DFT results

* cubic yttrium sesquioxide, manganese substitutional on yttrium, 8a site at (0, 0, 0): DFT-HSE06 zero-phonon line energy E_ZPL for capture of an electron by the defect with charge 0 3.05 eV, reorganization energy for electron capture by the q = 0 defect 1.65 eV, average vibrational quantum for electron capture by a centre of charge 0 61 meV, lower limit of the Huang-Rhys parameter for electron capture at q = 0 27.1, classical activation energy for non-radiative electron capture by a centre of charge 0 0.30 eV, PL peak position for radiative electron capture by the 0 charge state 1.40 eV
* Bi4Ge3O12 (space group I-43d), Sb on Ge's site: r2SCAN with HSE06 band edges zero-phonon line energy E_ZPL for capture of an electron by the defect with charge 0 2.82 eV, reorganization energy for electron capture by the q = 0 defect 1.70 eV, average vibrational quantum for electron capture by a centre of charge 0 41 meV, lower limit of the Huang-Rhys parameter for electron capture at q = 0 41.8, PL peak position for radiative electron capture by the 0 charge state 1.13 eV
* monoclinic Ba₂BiTaO₆, fluorine substitutional on oxygen, on the 8j site with fractional coordinates 0.03, 0.27, 0.31: r2SCAN with HSE06 band edges (remark: The perfect crystal gains by a distortion that a defect or a carrier set off in another calculation, so it is probably unstable at 0 K, and these numbers are for the undistorted form) ZPL position for hole capture by a center of charge 0 2.83 eV, lattice relaxation energy for hole capture by the 0 charge state 1.38 eV, average phonon energy for hole capture in charge state 0 50 meV, Huang–Rhys factor (lower bound) for hole capture in the 0 charge state 27.7, luminescence peak if a centre of charge 0 captures a hole radiatively 1.45 eV
* YSc₃Se₆ (space group P2₁/m), missing yttrium atom: r2SCAN with HSE06 band edges zero-phonon line energy E_ZPL for capture of an electron by the defect with charge -1 0.60 eV
* ordered AgTe₀.₅S₁.₅ (space group Cc), missing tellurium atom: r2SCAN with HSE06 band edges (remark: further charges may be stable) ZPL position for hole capture by a center of charge -2 1.38 eV, lattice relaxation energy for hole capture by the -2 charge state 0.20 eV, luminescence peak if a centre of charge -2 captures a hole radiatively 1.17 eV, PL band width W(300 K) for hole capture by the -2 state 0.25 eV
* Tm₃B₅O₁₂ (space group Pmna), fluorine substitutional on oxygen, 4h position, fractional coordinates 0, 0.24, 0.93: r2SCAN with HSE06 band edges ZPL position for hole capture by a center of charge -1 5.47 eV, lattice relaxation energy for hole capture by the -1 charge state 1.66 eV, average phonon energy for hole capture in charge state -1 92 meV, Huang–Rhys factor (lower bound) for hole capture in the -1 charge state 18.1, classical nonradiative hole-trapping barrier (defect charge -1 before capture) 2.19 eV, luminescence peak if a centre of charge -1 captures a hole radiatively 3.81 eV
* ordered BeSn₀.₅Ge₀.₅P₂ (space group I4̄), missing beryllium atom, direct coordinates 0 0.5 0.25, Wyckoff symbol 2c: r2SCAN with HSE06 band edges (remark: further charges may be stable) zero-phonon line energy E_ZPL for capture of an electron by the defect with charge -1 0.85 eV, reorganization energy for electron capture by the q = -1 defect 0.18 eV, average vibrational quantum for electron capture by a centre of charge -1 39 meV, lower limit of the Huang-Rhys parameter for electron capture at q = -1 4.5, classical activation energy for non-radiative electron capture by a centre of charge -1 0.64 eV, PL peak position for radiative electron capture by the -1 charge state 0.68 eV
* hafnium iodide (space group C2/c), hafnium self-interstitial: r2SCAN+rVV10 with HSE06 band edges (remark: further charges may be stable) ZPL position for hole capture by a center of charge +1 1.51 eV, lattice relaxation energy for hole capture by the +1 charge state 0.76 eV, average phonon energy for hole capture in charge state +1 11 meV, Huang–Rhys factor (lower bound) for hole capture in the +1 charge state 68.9, classical nonradiative hole-trapping barrier (defect charge +1 before capture) 0.19 eV, luminescence peak if a centre of charge +1 captures a hole radiatively 0.76 eV
* α-trisilicon tetranitride (space group P31c), phosphorus substitutional on silicon, direct coordinates 0.09 0.83 0.29, Wyckoff symbol 6c: r2SCAN with HSE06 band edges (remark: further charges may be stable) ZPL position for hole capture by a center of charge -1 3.90 eV, lattice relaxation energy for hole capture by the -1 charge state 2.24 eV, average phonon energy for hole capture in charge state -1 55 meV, Huang–Rhys factor (lower bound) for hole capture in the -1 charge state 41.2, classical nonradiative hole-trapping barrier (defect charge -1 before capture) 0.31 eV, luminescence peak if a centre of charge -1 captures a hole radiatively 1.66 eV
* sillimanite (Al2SiO5) (space group Pnma), Ti on Al's site, site 4c at 0.15 0.25 0.36: r2SCAN with HSE06 band edges ZPL position for hole capture by a center of charge 0 4.43 eV, lattice relaxation energy for hole capture by the 0 charge state 1.55 eV, average phonon energy for hole capture in charge state 0 82 meV, Huang–Rhys factor (lower bound) for hole capture in the 0 charge state 19.0, classical nonradiative hole-trapping barrier (defect charge 0 before capture) 1.34 eV, luminescence peak if a centre of charge 0 captures a hole radiatively 2.88 eV
* baddeleyite-type niobium(V) oxynitride (space group P2₁/c), missing oxygen atom: r2SCAN with HSE06 band edges (remark: further charges may be stable) ZPL position for hole capture by a center of charge +1 2.05 eV, lattice relaxation energy for hole capture by the +1 charge state 0.45 eV, average phonon energy for hole capture in charge state +1 55 meV, Huang–Rhys factor (lower bound) for hole capture in the +1 charge state 8.2, luminescence peak if a centre of charge +1 captures a hole radiatively 1.60 eV
* ordered Mg₀.₅Hg₀.₅O (space group R3̄m), lithium substitutional on magnesium: r2SCAN with HSE06 band edges (remark: further charges may be stable) zero-phonon line energy E_ZPL for capture of an electron by the defect with charge 0 2.45 eV, reorganization energy for electron capture by the q = 0 defect 0.46 eV, average vibrational quantum for electron capture by a centre of charge 0 53 meV, lower limit of the Huang-Rhys parameter for electron capture at q = 0 8.6, classical activation energy for non-radiative electron capture by a centre of charge 0 2.17 eV, PL peak position for radiative electron capture by the 0 charge state 2.00 eV
* BaIn₂O₄ (space group P2₁/c), oxygen self-interstitial: r2SCAN with HSE06 band edges (remark: further charges may be stable) ZPL position for hole capture by a center of charge -2 1.73 eV, lattice relaxation energy for hole capture by the -2 charge state 0.94 eV, average phonon energy for hole capture in charge state -2 24 meV, Huang–Rhys factor (lower bound) for hole capture in the -2 charge state 39.9, classical nonradiative hole-trapping barrier (defect charge -2 before capture) 0.16 eV, luminescence peak if a centre of charge -2 captures a hole radiatively 0.78 eV
* Na₂CuH₃ (space group Cmce), hydrogen self-interstitial: r2SCAN with HSE06 band edges zero-phonon line energy E_ZPL for capture of an electron by the defect with charge 0 1.83 eV, reorganization energy for electron capture by the q = 0 defect 1.28 eV
* double perovskite Ba₂MgMoO₆, fluorine substitutional on oxygen: r2SCAN with HSE06 band edges (remark: further charges may be stable) ZPL position for hole capture by a center of charge 0 2.67 eV, lattice relaxation energy for hole capture by the 0 charge state 0.90 eV, average phonon energy for hole capture in charge state 0 74 meV, Huang–Rhys factor (lower bound) for hole capture in the 0 charge state 12.2, classical nonradiative hole-trapping barrier (defect charge 0 before capture) 0.87 eV, luminescence peak if a centre of charge 0 captures a hole radiatively 1.77 eV
* wurtz-kesterite Ag₂CdSnS₄, chromium substitutional on tin: r2SCAN+rVV10 with HSE06 band edges zero-phonon line energy E_ZPL for capture of an electron by the defect with charge +1 1.29 eV, reorganization energy for electron capture by the q = +1 defect 0.15 eV, average vibrational quantum for electron capture by a centre of charge +1 40 meV, lower limit of the Huang-Rhys parameter for electron capture at q = +1 3.7, classical activation energy for non-radiative electron capture by a centre of charge +1 2.18 eV, PL peak position for radiative electron capture by the +1 charge state 1.14 eV